First-principles data

Calculations on Li2TlMnBr6 [R-3] with r2SCAN+U+rVV10 yield a volume of 28 Å³/atom.
Calculations on the ordered Hf$_{0.5}$Zr$_{2.5}$In$_{2}$(110) surface [P4/mmm, #123] (6.6 Å thick) with PBEsol yield a surface energy of 1.5 J/m2.
Calculations on holes in In3AsSe3 [Pmn21] with r2SCAN + spin-orbit coupling (remark: The undoped crystal's own electrons and holes change the coefficient by 10 μV/K or more up to 10¹⁸ per cm³ at 600 K and up to 10¹⁹ at 900 K, and the second set's often at heavier doping and lower temperature too. Those values, of which some even have their sign reversed, hang on the gap, and on giving electrons and holes the same relaxation time. r2SCAN usually makes a gap too narrow. HSE06 gives these bands a gap of 1.01 eV) yield a Seebeck coefficient at 300 K (doping 1e+18 per cm³) of 556 μV/K, a Seebeck coefficient at 300 K (doping 1e+19 per cm³) of 359 μV/K, a Seebeck coefficient at 300 K (doping 1e+20 per cm³) of 168 μV/K and a Seebeck coefficient at 300 K (doping 1e+21 per cm³) of 33 μV/K.
Calculations on MnSnGeO5 [C2/c] with r2SCAN+U yield a hole mass (along b) of 5.7 m_e, a hole mass (at 3° from the normal to the bc plane) of 12 m_e and a hole mass (at 3° from c) of 28 m_e.
With r2SCAN+U, we obtain for K$_{3}$Mg$_{2}$NiF$_{9}$ [P$\bar{3}$m1, #164] a hole mass (in the ab plane) of 19 m_e.
With r²SCAN, we obtain for the Hf$_{3}$Ge(001) surface [P4$_{2}$/n, #86] (top layer Hf (out of HfGe), then Ge (out of HfGe), Hf, 2 Hf, Hf, HfGe and HfGe) a tensile surface stress averaged over directions of 1.3 N/m.
Calculations on C$_{6}$H$_{3}$F$_{3}$ [C2/c, #15] (at p = 3 GPa) with r2SCAN+D4 yield a mean electron mass of 2.65 m_e.
With r²SCAN, we obtain for Ce$_{3}$MnGaS$_{7}$ [P6$_{3}$, #173] (at 600 kelvin) a cubic forces at classical thermal displacements percent of harmonic of 26, a four phonon percent of heat carrying phonons scattering of 9 and a tunnelling percent of conductivity of 28.
With r2SCAN with HSE06 band edges, we obtain for Si (001) contacted by Zr$_{2}$Si, with S segregation (remark: this method failed its lab check) an electron barrier of 0.29 eV and a hole barrier of 0.83 eV.
With r2SCAN+rVV10, we obtain for Ta$_{2}$PtSe$_{4}$S$_{2}$ [C2/m, #12] a unscreened plasma energy of free electrons of 2.07 eV, a least unscreened plasma energy over polarisations of 0.25 eV, a lowest plasmon of 21.02 eV, a sunlight absorbed by an opaque piece of 66 %, a daylight through a 10 nm film of 45 % and a width of hyperbolic range of 0.26 eV.
Calculations on CsRbEu$_{2}$Sb$_{2}$ [P4mm, #99] with r2SCAN+rVV10 yield a magnetisation of 0.62 T.
Calculations on Na$_{3}$AlTe$_{3}$ [Cmce, #64] with DD-RSH-CAM with spin-orbit coupling yield a calculated band gap of 3.8 eV.